r²SCAN run on Ti2MoAlN2 [Imm2] finished: lowest zone-centre optic mode frequency (negative when imaginary) = 137.1 cm⁻¹
GGA-PBEsol run on SrAuZn2Ga [I4mm] finished: lowest zone-centre optic mode frequency (negative when imaginary) = 53.30 cm⁻¹
GGA-PBEsol run on La2AgCd3 [P-6m2], at 1.5 GPa finished: lowest zone-centre optic mode frequency (negative when imaginary) = 59.83 cm⁻¹
SOGGA run on CsNO3 [Pmmn], under biaxial strain of -1% in the (100) plane finished: lowest zone-centre optic mode frequency (negative when imaginary) = 40.22 cm⁻¹, average high-frequency dielectric constant = 2.576, mean long-wavelength refractive index = 1.605; vs measured: unstrained CsNO3 (hexagonal, P31): refractive index 1.55